First-principles data

Calculations on CuFe2(AsO4)2(OH)2 (P-1, No. 2) (at 300 K) with r2SCAN+U yield a lattice thermal conductivity of a polycrystal with 100 nm grains of 3.3 W/(m·K) and a constant-volume volumetric heat capacity ρc_v of 2.57 MJ/(m³ K).